Calculated properties

Hf3Cr3As2P (No. 174); PBEsol+DMFT; γ 22.806 mJ/(mol K²)
SrRu2Si2 (No. 139); PBEsol+DMFT; γ 5.090 mJ/(mol K²)
BaPtSbO6 (No. 149); r2SCAN; isochoric heat capacity CV at T = 50 K 38.7 J/(mol K); isochoric heat capacity CV at T = 100 K 80.1 J/(mol K); isochoric heat capacity CV at T = 200 K 138.6 J/(mol K); isochoric heat capacity CV at T = 298 K 172.8 J/(mol K); isochoric heat capacity CV at T = 600 K 208.8 J/(mol K); isochoric heat capacity CV at T = 1000 K 218.7 J/(mol K)
LaMoO4 (No. 63); r²SCAN+U; isochoric heat capacity CV at T = 50 K 23.4 J/(mol K); isochoric heat capacity CV at T = 100 K 56.4 J/(mol K); isochoric heat capacity CV at T = 200 K 96.6 J/(mol K); isochoric heat capacity CV at T = 298 K 117.0 J/(mol K); isochoric heat capacity CV at T = 600 K 139.2 J/(mol K); isochoric heat capacity CV at T = 1000 K 145.8 J/(mol K)
BiCuS (P1); r2SCAN; isochoric heat capacity CV at T = 50 K 34.5 J/(mol K); isochoric heat capacity CV at T = 100 K 52.8 J/(mol K); isochoric heat capacity CV at T = 200 K 66.9 J/(mol K); isochoric heat capacity CV at T = 298 K 70.8 J/(mol K); isochoric heat capacity CV at T = 600 K 73.8 J/(mol K); isochoric heat capacity CV at T = 1000 K 74.4 J/(mol K)
perovskite lanthanum indate (LaInO3); r2SCAN; isochoric heat capacity CV at T = 50 K 21.0 J/(mol K); isochoric heat capacity CV at T = 100 K 51.0 J/(mol K); isochoric heat capacity CV at T = 200 K 87.5 J/(mol K); isochoric heat capacity CV at T = 298 K 104.0 J/(mol K); isochoric heat capacity CV at T = 600 K 118.5 J/(mol K); isochoric heat capacity CV at T = 1000 K 122.5 J/(mol K)
BaAu2GeTe4 (No. 23); r²SCAN+rVV10; energy above hull (E_hull) 44 meV atom⁻¹; cohesive energy 3.56 eV atom⁻¹; electronic DOS g(EF) 0.04 per eV per atom; unenhanced Sommerfeld coefficient γ 0.72 mJ/(mol K²); volumetric mass density 7.05 g/cm^3; formation energy per atom including spin-orbit coupling -0.548 eV atom⁻¹
LaRh2Cu4 (No. 139); r2SCAN; energy above hull (E_hull) 111 meV atom⁻¹; cohesive energy 4.54 eV atom⁻¹; electronic DOS g(EF) 0.40 per eV per atom; unenhanced Sommerfeld coefficient γ 6.65 mJ/(mol K²); volumetric mass density 9.35 g/cm^3
CsPu2F6 (No. 12); r2SCAN; energy above hull (E_hull) 142 meV atom⁻¹; cohesive energy 5.00 eV atom⁻¹; electronic DOS g(EF) 0.18 per eV per atom; unenhanced Sommerfeld coefficient γ 3.69 mJ/(mol K²); volumetric mass density 5.70 g/cm^3; formation energy per atom including spin-orbit coupling -3.566 eV atom⁻¹
La2NiIr (P21/m); r2SCAN; energy above hull (E_hull) 12 meV atom⁻¹; cohesive energy 5.47 eV atom⁻¹; electronic DOS g(EF) 0.55 per eV per atom; unenhanced Sommerfeld coefficient γ 5.16 mJ/(mol K²); volumetric mass density 9.36 g/cm^3; formation energy per atom including spin-orbit coupling -0.546 eV atom⁻¹
Ti5CN4 (R-3m); PBEsol, harmonic; top-to-bottom frequency ratio of the lowest-lying gap in the PBEsol phonon spectrum (1 when there is no gap) 1.31; ZPE (PBEsol) 76.5 meV atom⁻¹; harmonic lattice entropy at 298 K from PBEsol phonons 142 J/(mol K); volumetric heat capacity at 298 K (PBEsol, harmonic approximation) 3.16 MJ/(m³·K)
Y3O4Cl (No. 63); r2SCAN; vib. entropy (50 K) 16.0 J/(mol K); vib. entropy (100 K) 53.6 J/(mol K); vib. entropy (200 K) 127.2 J/(mol K); vib. entropy (298 K) 188.0 J/(mol K); vib. entropy (600 K) 312.8 J/(mol K); vib. entropy (1000 K) 411.2 J/(mol K)